Computed values

- MoNbVP3 in R3: DFT-r2SCAN unit-cell volume (hexagonal axes, 18 atoms) 263.1 Å³
- Sn3SiO8 in Immm: DFT-PBE unit-cell volume 272.7 Å³, number of atoms in the cell 24
- MgSrNI in P6_3mc: DFT-r2SCAN unit-cell volume (Z = 2) 175.7 Å³
- C18H4Cl4As4S4 in P-1: r2SCAN+D3(BJ) unit-cell volume 541.6 Å³, number of formula units Z 1